Calculated properties

Formula	Space group	Functional	Remark	Result
AlBi2FeO6	#7	r2SCAN	with spin-orbit coupling	energy above competing phases 42 meV/atom
O10SbV3	#1	r2SCAN+rVV10	-	energy above competing phases 20 meV/atom
Cs2In2O3	#30	r2SCAN+rVV10	-	energy above competing phases 26 meV/atom
CdS3Te	#14	r2SCAN	-	energy above competing phases 60 meV/atom
BaAlO2(O2)	P1	r2SCAN	-	energy above competing phases 40 meV/atom; cohesive energy 5.26 eV/atom
La3Au5Si2	P-6m2	r2SCAN	-	energy above competing phases 44 meV/atom; cohesive energy 4.65 eV/atom; states at Fermi level 0.38 per eV per atom